First-principles data

r2SCAN meta-GGA predicts that a (110)-oriented tetragonal Hf2NbGa surface (P4/mmm, No. 123) (film thickness 7.3 Å) has a ⟨dNN⟩ of 2.873 angstrom, a distance between the top and bottom atomic planes of the slab of 5.236 angstrom and a minimum distance between any two atoms of 2.858 angstrom. r2SCAN meta-GGA gives a (0001)-oriented rhombohedral Ta4Nb3 surface (R-3m, No. 166) (film thickness 6.6 Å) a ⟨dNN⟩ of 2.671 angstrom, a distance between the top and bottom atomic planes of the slab of 4.994 angstrom and a minimum distance between any two atoms of 2.497 angstrom. DFT (PBEsol) gives a (100)-oriented monoclinic In3Ga2Sn2 surface (C2/m, No. 12) (film thickness 10.2 Å) a ⟨dNN⟩ of 2.959 angstrom, a distance between the top and bottom atomic planes of the slab of 9.155 angstrom and a minimum distance between any two atoms of 2.765 angstrom. DFT (PBEsol) predicts that a (100)-oriented orthorhombic In2Sn5 surface (Immm, No. 71) (film thickness 6.7 Å) has a ⟨dNN⟩ of 3.066 angstrom and a minimum distance between any two atoms of 3.013 angstrom. r2SCAN meta-GGA predicts that a (001)-oriented monoclinic Co2PtNi8 surface (C2/m, No. 12) (film thickness 16.1 Å) has a ⟨dNN⟩ of 2.422 angstrom, a distance between the top and bottom atomic planes of the slab of 15.59 angstrom and a minimum distance between any two atoms of 2.374 angstrom. DFT (PBEsol) gives CmCo2 (Fd-3m) (on the lattice of CmPt2) a ⟨dNN⟩ of 2.852 angstrom and an average of the 6 shortest interatomic distances from the Co site of 2.697 angstrom. r2SCAN meta-GGA predicts that a (110)-oriented monoclinic Pt2Pd4In surface (C2/m, No. 12) (film thickness 10.7 Å) has a ⟨dNN⟩ of 2.719 angstrom, a distance between the top and bottom atomic planes of the slab of 10.03 angstrom and a minimum distance between any two atoms of 2.670 angstrom. r2SCAN meta-GGA gives cubic CaLa2O4 (Fd-3m, No. 227) (keeping the CaLu2O4 lattice) a ⟨dNN⟩ of 2.188 angstrom and an average of the 6 shortest interatomic distances from the La site of 2.312 angstrom.